Q: What does r2SCAN give for MoGeO₂ [R3̄m]?
A: The volume of the conventional unit cell (hexagonal axes) is 141.2 Å³ and the number of atoms in the cell is 12.